First-principles data

formula	theory	relative energy E$_{rel}$ (reference: P1 structure) [meV atom⁻¹]
fluorite-type SiO$_2$	MACE-MPA-0+D3(BJ) (machine-learned potential)	986.5